Calculated properties

RbBa2Nb3O10 in P1 by HSE06 → unit-cell volume (16 atoms) 233.1 Å³
MnAl₃ in Fmmm by HISS (remark: doubtful) → volume of the unit cell 256.7 Å³, number of formula units Z 4